Task: estimate the r²SCAN with HSE06 band edges result for a magnesium dopant on a lithium site in ReBa2LiN4 [P21/m] (Δμ at the growth limit of lowest defect ΔHf).
Answer: formation energy with the Fermi level at midgap -1.05 eV

Q: What does r²SCAN with HSE06 band edges give for a magnesium dopant on a gallium site in GaZn2O2N [Cmc21] (reservoirs: phases into which the host would decompose)?
A: The formation energy with the Fermi level at midgap is 2.84 eV.